We ran r2SCAN on Ba2Lu2O5 in Ima2 and found that its electronic permittivity by r2SCAN is 3.78.